Computed values

- ScZrCo2 (space group P4/mmm, no. 123): r²SCAN energy above the convex hull 7 meV per atom, atomization energy per atom 5.13 eV atom⁻¹, electronic density of states at the Fermi level N(E_F) 0.39 per eV per atom, γ_bare 3.68 mJ/(mol K²), mass per unit volume 6.56 g/cm3
- ZrZnInAl (space group Pmmm, no. 47): r²SCAN energy above the convex hull 31 meV per atom, atomization energy per atom 3.70 eV atom⁻¹, electronic density of states at the Fermi level N(E_F) 0.24 per eV per atom, γ_bare 2.24 mJ/(mol K²), mass per unit volume 6.76 g/cm3